## Ag1 Ga2 Li1 S4 (I4̄2m), biaxial ε∥ = -1.2%, (001) plane
SevenNet-l3i5 (machine-learned potential) results
energy relative to the unstrained cell: 1.405 meV/atom
mean in-plane stress, positive in tension: -0.892 GPa